Calculated properties

Q: What does r²SCAN with HSE06 band edges give for BaIn2O4 (P21/m)?
A: The p type limit above valence band is 1.02 eV and the n type limit below conduction band is -0.43 eV.

Task: estimate the r²SCAN with HSE06 band edges result for Y2ZnO4 (C2/m).
Answer: p type limit above valence band 1.08 eV and n type limit below conduction band 1.36 eV